Computed values

We ran DFT-r2SCAN on La2O (P4/mmm) and found that its unit cell volume (Z = 1) is 69.24 Å³.